Computed values

AgGaTeSe (Cc) was studied in DFT-r2SCAN, where its volume equals 28 Å³ per atom.
Within DFT-r2SCAN, Ba2HgTeO6 (R-3) is found to have a net moment of 0.0 μB per atom.
Within r2SCAN+rVV10, Cs2KI3 (P-3m1) is found to have an energy of formation of -1.7 eV per atom.
Cs2LaReN4 (I-4) was studied in DFT-r2SCAN, where its volume equals 23 Å³ per atom.
MnAu3S4 (I-42m) was studied in PBEsol+DMFT, where its largest lasting moment of a d shell in the paramagnet equals 2.406 μB and its largest instantaneous moment of a d shell equals 2.944 μB.
amorphous Sn41In34Ga25 oxide was studied in r2SCAN+rVV10 (remark: a learned potential made the glass), where its density equals 6.355 g/cm³, its Young's modulus equals 114.401 GPa, its mean coordination of the cations equals 5.462, its mean bond length equals 2.059 Å and its formation energy equals -1.818 eV/atom.
Within DFT-PBEsol, Au2PdIn (I-4m2) is found to have an elastic constant C33 of 176.3 GPa, an elastic constant C44 of 37.32 GPa, a Drude plasma energy (mean over directions) of 7.151 eV, a Drude plasma energy (in the basal plane) of 6.524 eV, a Drude plasma energy (along c) of 8.263 eV and a resistivity times mean free path, ρλ (mean over directions) of 9.400 10⁻¹⁶ Ω m².
Co8Cu (I4/mmm) was studied in DFT-r2SCAN, where its volume equals 11 Å³ per atom.
Within RPA+ on r2SCAN's orbitals, Cl migration by the interstitial mechanism in BeO (wurtzite, charge -1) (remark: this method missed its lab check) is found to have a migration barrier (in all three dimensions) of 2.06 eV.
Hf substituting for Y in YNiAl5 (P4/mmm) (25% Hf) was studied in DFT-PBEsol, where its density of states within about 0.4 eV of the Fermi level equals 0.331 states/eV per atom.
NaSr9V6O25 (P3) was studied in r2SCAN+U (remark: the magnetic order is undecided), where its largest atomic moment equals 0.89 μB, its magnetisation equals 0.02 T and its lead of parallel spins over the best other order equals 0.0 meV per magnetic atom.
YScAu2Cd2 (P4/mmm) ((3+3) SL) was studied in DFT-PBEsol, where its density of states within about 0.4 eV of the Fermi level equals 0.472 states/eV per atom.